DFT (PBEsol) run on Ta2Mo3 (Fmmm) (remark: without LO-TO splitting) finished: highest Γ-point phonon frequency = 257 cm⁻¹
MACE-MPA-0 (machine-learned potential) run on Cd4HgZnS6 (P3m1), on the lattice of Cd4HgZnSe6 (remark: without LO-TO splitting) finished: highest Γ-point phonon frequency = 239 cm⁻¹
DFT (PBEsol) run on intermetallic CdMoIr₂ (P4/mmm) (remark: without LO-TO splitting) finished: highest Γ-point phonon frequency = 238 cm⁻¹
PET-OMat-S (machine-learned potential) run on intermetallic BaSr₂Cu₄ (Immm) (remark: without LO-TO splitting) finished: highest Γ-point phonon frequency = 151 cm⁻¹
r²SCAN+U run on CoVAsO6 (P-31c) (remark: has imaginary modes; without LO-TO splitting) finished: highest Γ-point phonon frequency = 731 cm⁻¹
DFT (LDA) run on CsGeSbI₆ (P312), 2 GPa (remark: without LO-TO splitting) finished: highest Γ-point phonon frequency = 180 cm⁻¹
rVV10 run on TeAsCl (P6₃mc), under uniaxial strain of +1.2% in the [1-100] direction (remark: without LO-TO splitting) finished: highest Γ-point phonon frequency = 242 cm⁻¹
DFT (r2SCAN) run on lead aluminum sulfide PbAl₂S₄ (Cccm) (remark: without LO-TO splitting) finished: highest Γ-point phonon frequency = 513 cm⁻¹
PET-OMat-S (machine-learned potential) run on BaRh3Ni2 (P6/mmm) (remark: without LO-TO splitting) finished: highest Γ-point phonon frequency = 247 cm⁻¹
rVV10 run on ordered MnIr₂In₀.₅Al₀.₅ (P4/mmm) (remark: without LO-TO splitting) finished: highest Γ-point phonon frequency = 316 cm⁻¹
PET-OMat-S (machine-learned potential) run on gold silver germanide Au₆Ag₂Ge (Cmmm) (remark: without LO-TO splitting) finished: highest Γ-point phonon frequency = 149 cm⁻¹
rVV10 run on HgSnSeTe (R3m) (remark: without LO-TO splitting) finished: highest Γ-point phonon frequency = 116 cm⁻¹
hybrid DFT (HSE06) run on Mg5Se2Te3 (I-4m2) (remark: without LO-TO splitting) finished: highest Γ-point phonon frequency = 303 cm⁻¹
r²SCAN+U run on Li2FeSiO4 (Pmn21) (remark: without LO-TO splitting) finished: highest Γ-point phonon frequency = 926 cm⁻¹
PET-OMat-S (machine-learned potential) run on intermetallic Ce₂Cu₂Cd (Immm) (remark: without LO-TO splitting) finished: highest Γ-point phonon frequency = 165 cm⁻¹
DFT (r2SCAN) run on magnesium gallium chromium sulfide MgGaCrS₄ (Imma) (remark: without LO-TO splitting) finished: highest Γ-point phonon frequency = 389 cm⁻¹